DFT results

r²SCAN+rVV10 predicts that melt-quenched amorphous Si-K-O (cation ratio Si:K = 75:25) (remark: a learned potential made the glass; the cells have voids) has a harmonic heat capacity (100 K) of 0.310 J/(g K), a harmonic heat capacity (150 K) of 0.448 J/(g K), a harmonic heat capacity (200 K) of 0.560 J/(g K), a harmonic heat capacity (250 K) of 0.653 J/(g K), a harmonic heat capacity (300 K) of 0.731 J/(g K) and a harmonic heat capacity (400 K) of 0.849 J/(g K).
r²SCAN+rVV10 predicts that amorphous Si73B27 oxide (remark: a learned potential made the glass; the cells have voids) has a harmonic heat capacity (100 K) of 0.278 J/(g K), a harmonic heat capacity (150 K) of 0.427 J/(g K), a harmonic heat capacity (200 K) of 0.555 J/(g K), a harmonic heat capacity (250 K) of 0.666 J/(g K), a harmonic heat capacity (300 K) of 0.762 J/(g K) and a harmonic heat capacity (400 K) of 0.912 J/(g K).
r²SCAN+rVV10 gives amorphous Si93Ba7 oxynitride with 40% N (remark: a learned potential made the glass) a harmonic heat capacity (500 K) of 0.847 J/(g K) and a harmonic heat capacity (600 K) of 0.905 J/(g K).
r²SCAN+rVV10 gives melt-quenched amorphous SiB₇.₅N₁.₅ (mass density 2.677 g cm⁻³) (remark: a learned potential made the glass) a harmonic heat capacity (100 K) of 0.162 J/(g K), a harmonic heat capacity (150 K) of 0.362 J/(g K), a harmonic heat capacity (200 K) of 0.578 J/(g K), a harmonic heat capacity (250 K) of 0.782 J/(g K), a harmonic heat capacity (300 K) of 0.961 J/(g K) and a harmonic heat capacity (400 K) of 1.24 J/(g K).
r²SCAN+rVV10 gives melt-quenched amorphous In-Ga-Ge-O (cation ratio In:Ga:Ge = 50:30:20) (remark: a learned potential made the glass) a harmonic heat capacity (500 K) of 0.488 J/(g K) and a harmonic heat capacity (600 K) of 0.505 J/(g K).
r²SCAN+rVV10 predicts that melt-quenched amorphous Ga-Ta-Hf-O (cation ratio Ga:Ta:Hf = 39:33:28) (remark: a learned potential made the glass) has a harmonic heat capacity (100 K) of 0.140 J/(g K), a harmonic heat capacity (150 K) of 0.207 J/(g K), a harmonic heat capacity (200 K) of 0.258 J/(g K), a harmonic heat capacity (250 K) of 0.298 J/(g K), a harmonic heat capacity (300 K) of 0.327 J/(g K) and a harmonic heat capacity (400 K) of 0.366 J/(g K).
r²SCAN+rVV10 predicts that melt-quenched amorphous Se-As-Ge (17 at.% As and 10 at.% Ge, balance Se) (remark: a learned potential made the glass) has a harmonic heat capacity (500 K) of 0.315 J/(g K) and a harmonic heat capacity (600 K) of 0.317 J/(g K).
r²SCAN+rVV10 gives melt-quenched amorphous Ge-Te-Sb (37 at.% Te and 23 at.% Sb, balance Ge) (remark: a learned potential made the glass) a harmonic heat capacity (500 K) of 0.236 J/(g K) and a harmonic heat capacity (600 K) of 0.237 J/(g K).
r²SCAN+rVV10 predicts that amorphous Hf52Si28La14Ti6 oxide (remark: a learned potential made the glass) has a harmonic heat capacity (500 K) of 0.411 J/(g K) and a harmonic heat capacity (600 K) of 0.428 J/(g K).
r²SCAN+rVV10 gives amorphous Si47Al25Zn16La12 oxide (remark: a learned potential made the glass) a harmonic heat capacity (500 K) of 0.744 J/(g K) and a harmonic heat capacity (600 K) of 0.784 J/(g K).
DFT-r2SCAN predicts that a-Fe-B-W (15 at.% B and 13 at.% W, balance Fe) (remark: a learned potential made the glass) has a harmonic heat capacity (100 K) of 0.186 J/(g K), a harmonic heat capacity (150 K) of 0.254 J/(g K), a harmonic heat capacity (200 K) of 0.292 J/(g K), a harmonic heat capacity (250 K) of 0.316 J/(g K), a harmonic heat capacity (300 K) of 0.331 J/(g K) and a harmonic heat capacity (400 K) of 0.348 J/(g K).
r²SCAN+rVV10 gives melt-quenched amorphous Zr-Hf-La-O (cation ratio Zr:Hf:La = 52:25:23) (remark: a learned potential made the glass) a harmonic heat capacity (100 K) of 0.154 J/(g K), a harmonic heat capacity (150 K) of 0.231 J/(g K), a harmonic heat capacity (200 K) of 0.290 J/(g K), a harmonic heat capacity (250 K) of 0.333 J/(g K), a harmonic heat capacity (300 K) of 0.363 J/(g K) and a harmonic heat capacity (400 K) of 0.401 J/(g K).
r²SCAN+rVV10 predicts that melt-quenched amorphous Si₃₀.₈B₆.₃O₄₆.₅N₁₆.₄ (remark: a learned potential made the glass) has a harmonic heat capacity (100 K) of 0.231 J/(g K), a harmonic heat capacity (150 K) of 0.384 J/(g K), a harmonic heat capacity (200 K) of 0.519 J/(g K), a harmonic heat capacity (250 K) of 0.636 J/(g K), a harmonic heat capacity (300 K) of 0.736 J/(g K) and a harmonic heat capacity (400 K) of 0.891 J/(g K).
r²SCAN+rVV10 predicts that melt-quenched amorphous Si₃₁.₁Ca₁₂.₇O₁₉.₁N₃₇.₁ (remark: a learned potential made the glass) has a harmonic heat capacity (100 K) of 0.227 J/(g K), a harmonic heat capacity (150 K) of 0.376 J/(g K), a harmonic heat capacity (200 K) of 0.504 J/(g K), a harmonic heat capacity (250 K) of 0.611 J/(g K), a harmonic heat capacity (300 K) of 0.699 J/(g K) and a harmonic heat capacity (400 K) of 0.828 J/(g K).
r²SCAN+rVV10 predicts that melt-quenched amorphous Si-Ba-O (cation ratio Si:Ba = 95:5) (remark: a learned potential made the glass) has a harmonic heat capacity (100 K) of 0.246 J/(g K), a harmonic heat capacity (150 K) of 0.384 J/(g K), a harmonic heat capacity (200 K) of 0.499 J/(g K), a harmonic heat capacity (250 K) of 0.597 J/(g K), a harmonic heat capacity (300 K) of 0.679 J/(g K) and a harmonic heat capacity (400 K) of 0.806 J/(g K).
r²SCAN+rVV10 predicts that melt-quenched amorphous Ti-Y-O (cation ratio Ti:Y = 88:12) (remark: a learned potential made the glass) has a harmonic heat capacity (500 K) of 0.771 J/(g K) and a harmonic heat capacity (600 K) of 0.800 J/(g K).